{"formula": "tetragonal Li3Ga4Se8", "sg": "No. 81", "xc": "r²SCAN+rVV10", "mass density [g/cm3]": 4.36, "decomposition energy (negative if stable) [meV per atom]": 71, "crystal binding energy relative to isolated atoms [eV per atom]": 3.45, "density of states at the Fermi level [per eV per atom]": 0.40}
{"formula": "tetragonal La2Ir4BiSb3", "sg": "No. 115", "xc": "r2SCAN", "mass density [g/cm3]": 12}
{"formula": "Al0.67Si0.25Sr0.08O1.585 glass", "xc": "r²SCAN+rVV10", "remark": "a learned potential made the glass", "ρ [g/cm3]": 3.040, "tensile modulus [GPa]": 110.701, "average cation coordination number": 4.571, "average bond length d_avg [Å]": 1.874, "ΔEf [eV per atom]": -3.151}
{"formula": "Y4SnPTe2", "sg": "Imma", "case": "C2/m order with 62% unlike pairs", "xc": "r2SCAN", "mass density [g/cm3]": 5.607, "avg. NN distance rNN [Å]": 3.009, "a [Å]": 8.600, "b-axis lattice constant [Å]": 12.18, "unit-cell parameter c [Å]": 8.603}